Simulation summary

Sr$_{9}$In$_{3}$O$_{2}$ [P$\bar{3}$m1], point defect Ba$_\text{Sr}$ (12-fold site), 1/18 substitution | HSE06 | substitutional energy 0.03 eV
Sr2LaRh4Sb3 [C222], Ru substituting for Rh (site 1 of 3), 1 in 12 | r²SCAN (remark: doubtful: it includes the strain energy of another functional's geometry) | substitutional energy 0.70 eV
IrSn [P$\bar{3}$m1], point defect Al$_\text{Sn}$, 1/18 substitution | r²SCAN | substitutional energy -0.27 eV
Na3Ca3InP4 [P63mc], Sr substituting for Na, 1 in 12 | r²SCAN | substitutional energy -0.01 eV
Cu$_{2}$HgSnS$_{4}$ [I$\bar{4}$2m], point defect Pb$_\text{Cu}$, 1/8 substitution | GAM (remark: doubtful: it includes the strain energy of another functional's geometry) | substitutional energy 0.86 eV
MnCo2Ge [Fm-3m], Ga substituting for Mn, 1 in 8 | r²SCAN | substitutional energy 0.91 eV
AuAg$_{7}$ [Fm$\bar{3}$m], point defect Mg$_\text{Ag}$ (next to 12 Ag), 1/28 substitution | r²SCAN | substitutional energy -0.44 eV
chalcopyrite ZnSiAs$_{2}$, point defect Te$_\text{As}$, 1/16 substitution | r²SCAN | substitutional energy 1.52 eV
NbPt$_{5}$Pd$_{2}$ [I4/mmm], point defect Ta$_\text{Nb}$, 1/5 substitution | PET-OMAD-S (machine-learned potential) | substitutional energy -0.31 eV
SrBiNO$_{5}$ [P1], point defect Sb$_\text{Bi}$, 1/4 substitution | HSE06 | substitutional energy -0.46 eV
KGeH3 [P21/m], In substituting for Ge, 1 in 6 | HSE06 | substitutional energy 1.20 eV
Ag$_{3}$SbTe$_{4}$ [Pmn2$_{1}$], point defect Si$_\text{Sb}$, 1/4 substitution | BEEF-vdW (remark: doubtful: it includes the strain energy of another functional's geometry) | substitutional energy -0.23 eV
BaAuZn2Ga [I4mm], Eu substituting for Ba, 1 in 5 | PBEsol | substitutional energy -0.16 eV
GeBi$_{2}$Te$_{4}$ [R$\bar{3}$m], point defect Co$_\text{Bi}$, 1/8 substitution | rev-vdW-DF2 | substitutional energy 1.40 eV
MgCd$_{2}$ZnTe$_{4}$ [P1], point defect In$_\text{Mg}$, 1/4 substitution | LDA (remark: doubtful: it includes the strain energy of another functional's geometry) | substitutional energy 1.80 eV
Sb$_{2}$Se$_{2}$Te [R$\bar{3}$m], point defect Mg$_\text{Sb}$, 1/14 substitution | MACE-MPA-0+D3(BJ) (machine-learned potential) | substitutional energy -1.64 eV